r2SCAN+U gives MoAlBa$_{2}$O$_{6}$ [I4/mmm, tetragonal] a conduction-band effective mass of 1.30 m₀.
r2SCAN predicts that InRbGeBr$_{6}$ [P312, trigonal] has a conduction-band effective mass of 0.84 m₀.
LDA gives C2H18ZnN2O12S2 [P-1] (at 1 GPa) a conduction-band effective mass of 0.80 m₀.
r2SCAN gives ordered Sr$_{0.5}$Ca$_{0.5}$O [P$\bar{3}$m1, trigonal] a conduction-band effective mass of 0.76 m₀.
LDA predicts that a freestanding sheet of MoWSeTe$_{3}$ [Pmn2$_{1}$, orthorhombic] (2-layer) has a conduction-band effective mass of 0.49 m₀.
r2SCAN+U predicts that KNi2O4 [P-1] has a conduction-band effective mass of 1.80 m₀.
AM05 predicts that AlScAg$_{2}$O$_{4}$ [P$\bar{3}$m1, trigonal] (superlattice period 1 + 1) has a conduction-band effective mass of 0.48 m₀.
r2SCAN+rVV10 predicts that C18H17NO [P-1] has a conduction-band effective mass of 2.90 m₀.
r2SCAN+rVV10 gives C18H4Cl4N4S4 [P-1] a conduction-band effective mass of 1.60 m₀.
r2SCAN+rVV10 gives B$_{3}$N$_{3}$H$_{6}$Cl$_{6}$ [Pnma, orthorhombic] a conduction-band effective mass of 0.96 m₀.
HSE06+D3(BJ) gives C$_{4}$H$_{5}$N$_{2}$O$_{3}$P [P2$_{1}$/c, monoclinic] (P = 3 GPa) a conduction-band effective mass of 2.02 m₀.
r2SCAN+U predicts that FeF$_{2}$ [Pbcn, orthorhombic] has a conduction-band effective mass of 0.55 m₀.
r2SCAN predicts that PbAsO$_{2}$F [Cmcm, orthorhombic] has a conduction-band effective mass of 0.52 m₀.
TASK gives CdLi$_{2}$SiSe$_{4}$ [I$\bar{4}$2m, tetragonal] a conduction-band effective mass of 0.25 m₀.
r2SCAN gives Ga$_{4}$Rb$_{2}$O$_{7}$ [P$\bar{3}$1m, trigonal] a conduction-band effective mass of 0.30 m₀.
r2SCAN+rVV10 predicts that Cd2PbSiAs4 [I-4] has a conduction-band effective mass of 0.02 m₀.
r2SCAN predicts that Pb$_{2}$Sb$_{2}$O$_{4}$IBr [Pm, monoclinic] has a conduction-band effective mass of 0.87 m₀.
r2SCAN predicts that Zn2TeO5 [C2/c] has a conduction-band effective mass of 0.28 m₀.
r2SCAN predicts that Ba2SrIn3Sn3H3 [R3] (remark: doubtful) has a conduction-band effective mass of 0.05 m₀.
r2SCAN+rVV10 predicts that ZrKRbBr$_{6}$ [P$\bar{3}$1c, trigonal] has a conduction-band effective mass of 14.00 m₀.
r2SCAN+rVV10 predicts that RuRbCl$_{6}$ [R$\bar{3}$m, rhombohedral] has a conduction-band effective mass of 22.00 m₀.
r2SCAN gives Na3TlF6 [R-3] a conduction-band effective mass of 0.85 m₀.
r2SCAN+U gives NpFeO$_{4}$ [P2$_{1}$/c, monoclinic] a conduction-band effective mass of 2.80 m₀.
r2SCAN predicts that CsHg4I [F-43m] has a conduction-band effective mass of 0.09 m₀.